Calculated properties

When Fe2C (diiron carbide) (space group I4/mcm) is calculated with r2SCAN, the density of states within about 0.2 eV of the Fermi energy is 0.753 states/eV per atom, the spin polarisation of the electronic states near the Fermi level is -8.61 % and the highest spin moment of any atom is 2.439 μ_B.

When Pt2Si3 (space group P-3m1) (same cell size and shape as Pt2Al3) is calculated with LDA, the density of states within about 0.2 eV of the Fermi energy is 0.453 states/eV per atom.

When the (11-20) surface of Nb3VGa2C2 (space group P3m1) (6.1 Å film) is calculated with r2SCAN+D3(BJ), the density of states within about 0.2 eV of the Fermi energy is 0.645 states/eV per atom.

We ran r2SCAN+rVV10 on Ru3Zn2Si (space group Cmmm) and found that its density of states within about 0.2 eV of the Fermi energy is 0.920 states/eV per atom.

When Ni5Cu (space group P-6m2) is calculated with r2SCAN, the density of states within about 0.2 eV of the Fermi energy is 1.221 states/eV per atom, the spin polarisation of the electronic states near the Fermi level is -75.97 %, the highest spin moment of any atom is 0.770 μ_B and the orbital magnetic moment of the most magnetic element is 0.052 μ_B.

We ran LDA (VWN) on Ti2N (space group Cmcm) and found that its density of states within about 0.2 eV of the Fermi energy is 0.521 states/eV per atom.

When ZrCuPdAl (space group F-43m) is calculated with HSE06, the density of states within about 0.2 eV of the Fermi energy is 0.281 states/eV per atom and the mean Fermi velocity ⟨vF⟩ is 5.321 10⁵ m/s.

We ran PBEsol on AlB2-type ZrB2 (space group P6/mmm) (-1% uniaxial strain along [0001]) and found that its density of states within about 0.2 eV of the Fermi energy is 0.111 states/eV per atom, its strain energy per atom is 1.313 meV/atom and its uniaxial tensile stress (negative in compression) is -4.081 GPa.

When TiPdSi (space group P63mc) is calculated with optB88-vdW, the density of states within about 0.2 eV of the Fermi energy is 0.403 states/eV per atom and the ΔE (vs. Pnma phase) is 108.2 meV/atom.

We ran HSE06 on the IrNi5(010) surface (space group Amm2) (5.1 Å thick) and found that its density of states within about 0.2 eV of the Fermi energy is 0.246 states/eV per atom, its spin polarisation of the electronic states near the Fermi level is 11.24 % and its highest spin moment of any atom is 1.244 μ_B.

When TiCoPtAl (space group F-43m) (uniaxial strain ∥ [001]: -2.4%) is calculated with r2SCAN+rVV10, the density of states within about 0.2 eV of the Fermi energy is 0.200 states/eV per atom, the mean Fermi velocity ⟨vF⟩ is 2.834 10⁵ m/s, the spin polarisation of the electronic states near the Fermi level is 80.30 %, the highest spin moment of any atom is 1.676 μ_B, the strain energy per atom is 4.060 meV/atom and the uniaxial tensile stress (negative in compression) is -3.877 GPa.

We ran HSE06 on Ti2Nb2WRu3 (space group P4mm) and found that its density of states within about 0.2 eV of the Fermi energy is 0.348 states/eV per atom.